First-principles data

O6RhSr2Ta (#87) by DFT-r2SCAN → electron band mass 0.48 m_0
Al3GePd3Pt (#146) by DFT-r2SCAN → Pd 4d contribution to N(E_F) in states per eV per Pd atom 0.14, Pt 5d contribution to N(E_F) in states per eV per Pt atom 0.18, Al 3p contribution to N(E_F) in states per eV per Al atom 0.19, Ge 4s contribution to N(E_F) in states per eV per Ge atom 0.063, Ge 4p contribution to N(E_F) in states per eV per Ge atom 0.21
GeHgLi2S2Se2 (#42) by DFT-PBEsol → K_0 39 GPa
Li2O5Si2 (#37) by Boltzmann equation in r2SCAN → off-diagonal share of the lattice thermal conductivity at 300 K from r2SCAN Boltzmann transport 6.70 %, lattice thermal conductivity anisotropy κ_max/κ_min at 300 K (r2SCAN) 1.66, minimum over directions of the r2SCAN lattice thermal conductivity (LTC) at 300 K 6.69 W m⁻¹ K⁻¹, mean fractional phonon linewidth ⟨Γ/ω⟩ at T = 300 K from r²SCAN 1.6 %, mean κ_lat at T = 300 K obtained by solving the phonon Boltzmann equation with r2SCAN force constants 8.72 W m⁻¹ K⁻¹
tetragonal AlGaAs2 (100) [zincblende (110)]/tetragonal K2HgO2 (001) stack by r2SCAN+rVV10 with HSE06 band edges → valence-band edge of AlGaAs2 above that of K2HgO2 -0.634 eV, conduction-band edge of AlGaAs2 above that of K2HgO2 -2.17 eV
AlCo2Ge2 (#164), +1% biaxial strain in the (0001) plane by DFT-r2SCAN → near-Fermi-level density of states (DOS, window half-width ≈ 0.2 eV) 0.373 states/eV per atom, energy difference ΔE with respect to the unstrained lattice 1.939 meV/atom, average in-plane stress (tensile positive) 2.463 GPa
N2TaU (#62) by DFT-r2SCAN → ⟨q_Bader⟩(U) 1.90 e, ⟨q_Bader⟩(Ta) 1.57 e, ⟨q_Bader⟩(N) -1.73 e
CSc2 (#164), at 8 GPa by DFT (LDA) → near-Fermi-level density of states (DOS, window half-width ≈ 0.2 eV) 0.883 states/eV per atom, average electron speed at the Fermi level 2.032 10⁵ m/s